Calculated properties

| formula | symmetry | case | functional | remark | result | experimental value |
|---|---|---|---|---|---|---|
| orthorhombic Al₄GeSiO₁₀ | Amm2, no. 38 | - | HSE06+BSE | - | binding energy Eb of the lowest-energy direct exciton 0.740 eV; refractive index at λ = 589 nm from the Bethe–Salpeter equation 1.813 | - |
| rhombohedral SrAl₂B₂O₇ | R32, no. 155 | - | HSE06+BSE | - | binding energy Eb of the lowest-energy direct exciton 1.197 eV; E_opt (first bright exciton) 5.232 eV; refractive index at λ = 589 nm from the Bethe–Salpeter equation 1.632 | - |
| monoclinic Mg₂ZrO₄ | C2/m, no. 12 | - | HSE06+BSE | - | binding energy Eb of the lowest-energy direct exciton 0.878 eV; refractive index at λ = 589 nm from the Bethe–Salpeter equation 1.945 | - |
| orthorhombic aluminum arsenate | C222₁, no. 20 | - | HSE06+BSE | - | binding energy Eb of the lowest-energy direct exciton 1.788 eV; refractive index at λ = 589 nm from the Bethe–Salpeter equation 1.616 | AlAsO4 (trigonal, P3121): refractive index 1.596 (at 589.6 nm) |
| Sr2FeNbO6 | I4/m | - | G0W0+BSE | not the ground state | binding energy Eb of the lowest-energy direct exciton 0.507 eV; refractive index at λ = 589 nm from the Bethe–Salpeter equation 2.342 | - |
| magnesite (magnesium carbonate) | - | - | HSE06+BSE | - | binding energy Eb of the lowest-energy direct exciton 3.390 eV; E_opt (first bright exciton) 5.752 eV; refractive index at λ = 589 nm from the Bethe–Salpeter equation 1.712 | refractive index 1.65 (magnesite, at 589 nm, mean of the principal indices) |
| Si2CN4 | Aea2 | -4.5% biaxial strain in the (010) plane | HSE06+BSE | - | binding energy Eb of the lowest-energy direct exciton 1.141 eV; refractive index at λ = 589 nm from the Bethe–Salpeter equation 1.891 | - |
| K2S2O5 | P21/m | - | HSE06+BSE | - | binding energy Eb of the lowest-energy direct exciton 2.045 eV; E_opt (first bright exciton) 2.881 eV; refractive index at λ = 589 nm from the Bethe–Salpeter equation 1.730 | - |
| tetragonal gallium vanadate | I-4, no. 82 | at 6 GPa | HSE06+BSE | - | binding energy Eb of the lowest-energy direct exciton 1.756 eV; E_opt (first bright exciton) 3.816 eV; refractive index at λ = 589 nm from the Bethe–Salpeter equation 1.998 | - |
| r-boron nitride | - | - | HSE06+BSE | - | binding energy Eb of the lowest-energy direct exciton 0.858 eV; E_opt (first bright exciton) 5.188 eV; refractive index at λ = 589 nm from the Bethe–Salpeter equation 2.197 | BN (4-coordinated): refractive index 2.117 (at 589 nm); BN (hexagonal, P63/mmc): exciton binding energy 150 meV (approximate) |
| rhombohedral magnesium cyanamide | R-3m, no. 166 | +1% biaxial strain in the (11-20) plane | HSE06+BSE | - | binding energy Eb of the lowest-energy direct exciton 1.485 eV; refractive index at λ = 589 nm from the Bethe–Salpeter equation 1.920 | - |
| BaF2 | P63/mmc | - | HSE06+BSE | - | binding energy Eb of the lowest-energy direct exciton 1.095 eV; spectral reflectance at 589 nm 6.792 %; refractive index at 589 nm 1.705; refractive index at 193 nm 2.075; optical extinction coefficient at a wavelength of 193 nm 0.000 | BaF2 (Fm-3m): refractive index 1.47 (at 800 nm) |